We ran DFT (r2SCAN) on tetragonal SrHfZrIr₂ [No. 119] and found that its resistivity–mean free path product along the worst axis is 22.5 ×10⁻¹⁶ Ω m².

We ran DFT (r2SCAN) on Pt6GaSi [I-42m] and found that its resistivity–mean free path product along the worst axis is 18.2 ×10⁻¹⁶ Ω m².

We ran DFT (r2SCAN) on tetragonal Mg₂IrPd [No. 123] and found that its resistivity–mean free path product along the worst axis is 14.4 ×10⁻¹⁶ Ω m².

When monoclinic Y₂IrGe [No. 11] is calculated with DFT (r2SCAN), the resistivity–mean free path product along the worst axis is 33.6 ×10⁻¹⁶ Ω m².

When monoclinic Sc₄Sb₂PSe [No. 10] is calculated with DFT (r2SCAN), the resistivity–mean free path product along the worst axis is 25.7 ×10⁻¹⁶ Ω m².

We ran DFT (r2SCAN) on rhombohedral HfTa₂Mn₉ [No. 166] and found that its resistivity–mean free path product along the worst axis is 47.2 ×10⁻¹⁶ Ω m².

We ran DFT (r2SCAN) on tetragonal La₂Co₃ZnGe₄ [No. 115] and found that its resistivity–mean free path product along the worst axis is 39.8 ×10⁻¹⁶ Ω m².

We ran DFT (r2SCAN) on rhombohedral La₃Rh₈Bi [No. 160] and found that its resistivity–mean free path product along the worst axis is 22.7 ×10⁻¹⁶ Ω m².

When tetragonal SrCaLa₂Ni [No. 123] is calculated with DFT (r2SCAN), the resistivity–mean free path product along the worst axis is 22.9 ×10⁻¹⁶ Ω m².

We ran DFT (r2SCAN) on YPtZn3 [P21/m] and found that its resistivity–mean free path product along the worst axis is 18.9 ×10⁻¹⁶ Ω m².

We ran DFT (r2SCAN) on trigonal Mg₃Pd₄Sn₂ [No. 164] and found that its resistivity–mean free path product along the worst axis is 18.9 ×10⁻¹⁶ Ω m².

We ran DFT (r2SCAN) on ScCuSi2 [Cmcm] and found that its resistivity–mean free path product along the worst axis is 55.7 ×10⁻¹⁶ Ω m².

When hexagonal LaNi₃Ge₂ [No. 194] is calculated with DFT (r2SCAN), the resistivity–mean free path product along the worst axis is 17.4 ×10⁻¹⁶ Ω m².

We ran DFT (r2SCAN) on Zr7Co3 [P63mc] and found that its resistivity–mean free path product along the worst axis is 30.1 ×10⁻¹⁶ Ω m².

When rhombohedral CuSbAsTe [No. 166] is calculated with r2SCAN+rVV10, the resistivity–mean free path product along the worst axis is 113 ×10⁻¹⁶ Ω m².

We ran DFT (r2SCAN) on orthorhombic BaCuAs₂ [No. 63] and found that its resistivity–mean free path product along the worst axis is 260 ×10⁻¹⁶ Ω m².

When orthorhombic Y₃ZnSi₃ [No. 44] is calculated with DFT (r2SCAN), the resistivity–mean free path product along the worst axis is 34.2 ×10⁻¹⁶ Ω m² and the charge-current spin polarization Pj is 17 %.

When tetragonal Y₂Pd₃AgGa₄ [No. 115] is calculated with DFT (r2SCAN), the resistivity–mean free path product along the worst axis is 28.1 ×10⁻¹⁶ Ω m².

When CoRuS2 [P-4m2] is calculated with r2SCAN+rVV10, the resistivity–mean free path product along the worst axis is 168 ×10⁻¹⁶ Ω m².

When orthorhombic YFe₂Al [No. 51] is calculated with DFT (r2SCAN), the resistivity–mean free path product along the worst axis is 27.5 ×10⁻¹⁶ Ω m² and the charge-current spin polarization Pj is 61 %.

When monoclinic Zr₄CoBi [No. 11] is calculated with DFT (r2SCAN), the resistivity–mean free path product along the worst axis is 44.5 ×10⁻¹⁶ Ω m².

We ran DFT (r2SCAN) on Ti6RuZn5 [Cmmm] and found that its resistivity–mean free path product along the worst axis is 106 ×10⁻¹⁶ Ω m².

We ran DFT (r2SCAN) on VRh2Pt3 [Fddd] and found that its resistivity–mean free path product along the worst axis is 12.7 ×10⁻¹⁶ Ω m² and its charge-current spin polarization Pj is 15 %.

We ran DFT (r2SCAN) on trigonal Ti₃SnCN [No. 164] and found that its resistivity–mean free path product along the worst axis is 45.9 ×10⁻¹⁶ Ω m².

We ran DFT (r2SCAN) on tetragonal La₂Pt₄AuAl₃ [No. 115] and found that its resistivity–mean free path product along the worst axis is 29.9 ×10⁻¹⁶ Ω m².

When tetragonal LaRuAl₄Ge₂ [No. 123] is calculated with DFT (r2SCAN), the resistivity–mean free path product along the worst axis is 45.3 ×10⁻¹⁶ Ω m².

We ran DFT (r2SCAN) on orthorhombic Ag₃InGa₂ [No. 59] and found that its resistivity–mean free path product along the worst axis is 14.3 ×10⁻¹⁶ Ω m².

We ran DFT (r2SCAN) on monoclinic Ni₂CuB [No. 12] and found that its resistivity–mean free path product along the worst axis is 16.5 ×10⁻¹⁶ Ω m².

We ran DFT (r2SCAN) on LaMgCo2Ge2 [P4mm] and found that its resistivity–mean free path product along the worst axis is 40.1 ×10⁻¹⁶ Ω m² and its charge-current spin polarization Pj is 32 %.

We ran DFT (r2SCAN) on rhombohedral ScTa₄C₅ [No. 166] and found that its resistivity–mean free path product along the worst axis is 15.0 ×10⁻¹⁶ Ω m².

When Sr2IrSi3 [Fmmm] is calculated with DFT (r2SCAN), the resistivity–mean free path product along the worst axis is 236 ×10⁻¹⁶ Ω m².

When Ag2Au8Sn [C2/m] is calculated with DFT (r2SCAN), the resistivity–mean free path product along the worst axis is 15.4 ×10⁻¹⁶ Ω m².